[DFT (PBEsol)] cubic AlIn₃P₄ in P4̄3m, #215: unit cell volume (8 atoms) = 192.1 Å³, volume per atom = 24.01 Å³
[r2SCAN meta-GGA] tetragonal Pt₂CoAl in P4/mmm, #123: unit cell volume (Z = 1) = 55.24 Å³, volume per atom = 13.81 Å³
[HSE06 hybrid DFT] hexagonal BaNi₃Cu₂ in P6/mmm, #191: unit cell volume = 93.29 Å³, number of atoms in the cell = 6, volume per atom = 15.55 Å³
[PET-OMat-S (machine-learned potential)] Mn2PCl in P3m1 (remark: not the ground state): unit cell volume = 62.16 Å³, number of atoms in the cell = 4
[r2SCAN meta-GGA] cubic NaGaO₂ in Fd3̄m, #227: unit cell volume = 640.0 Å³, number of formula units Z = 16
[r2SCAN meta-GGA] cubic MnGa₄ in Im3̄m, #229: unit cell volume (10 atoms) = 172.7 Å³, volume per atom = 17.27 Å³
[r2SCAN meta-GGA] tetragonal VNi₄Pt₄ in I4/mmm, #139: unit cell volume (Z = 2) = 232.9 Å³
[r2SCAN meta-GGA] CoRh2Te4 in Fd-3m: unit cell volume (Z = 8) = 1332 Å³, volume per atom = 23.78 Å³
[r2SCAN+rVV10] Pd(SeO3)2 in P-3: unit cell volume (9 atoms) = 116.2 Å³
[HSE06 hybrid DFT] rhombohedral Co₄P₄Se₃S in R3, #146: unit cell volume (hexagonal axes) = 503.7 Å³, number of formula units Z = 3
[DFT (PBEsol)] trigonal Cd₂Mg₆S₅Se₃ in P3m1, #156: unit cell volume (16 atoms) = 389.8 Å³
[DFT (PBEsol)] monoclinic MgZnMo₂O₈ in P2, #3: unit cell volume = 130.2 Å³, number of atoms in the cell = 12
[r2SCAN meta-GGA] Hf2CSe in P63/mmc: unit cell volume = 126.8 Å³, number of formula units Z = 2
[DFT (PBEsol)] monoclinic Cu₂In in C2/m, #12: unit cell volume = 177.1 Å³, number of formula units Z = 4
[DFT-LDA] cubic Ga₄N in P4̄3m, #215: unit cell volume (5 atoms) = 78.44 Å³, volume per atom = 15.69 Å³
[HSE06 hybrid DFT] orthorhombic InAl₄PAs₄ in Imm2, #44: unit cell volume = 468.4 Å³, number of atoms in the cell = 20